Computed values

tetragonal LaYAg<sub>2</sub>As<sub>4</sub> (P4mm) by r2SCAN meta-GGA => mean ε2 over 800–2500 nm (interband only, no Drude term) 11
orthorhombic La<sub>3</sub>Rh<sub>4</sub>Sb<sub>4</sub> (Immm) by r2SCAN meta-GGA => mean ε2 over 800–2500 nm (interband only, no Drude term) 22
TaNbBeB (Amm2) by r2SCAN meta-GGA => mean ε2 over 800–2500 nm (interband only, no Drude term) 21
tetragonal ScTi<sub>3</sub>Sb<sub>2</sub> (I4mm) by r2SCAN meta-GGA => mean ε2 over 800–2500 nm (interband only, no Drude term) 35
tetragonal FePt<sub>3</sub> (I4/mmm) by r2SCAN meta-GGA => mean ε2 over 800–2500 nm (interband only, no Drude term) 54
orthorhombic YSb<sub>2</sub> (Pnma) by r2SCAN+rVV10 => mean ε2 over 800–2500 nm (interband only, no Drude term) 22
V4W2Al3 (P-1) by r2SCAN meta-GGA => mean ε2 over 800–2500 nm (interband only, no Drude term) 44
hexagonal Co<sub>2</sub>Al<sub>5</sub> (P6<sub>3</sub>/mmc) by r2SCAN meta-GGA => mean ε2 over 800–2500 nm (interband only, no Drude term) 35